First-principles data

| compound | symmetry | theory | unit-cell volume [Å³] | number of formula units Z | volume per atom [Å³] |
|---|---|---|---|---|---|
| V14WZr | Cmmm | r²SCAN | 458.6 | 2 | 14.33 |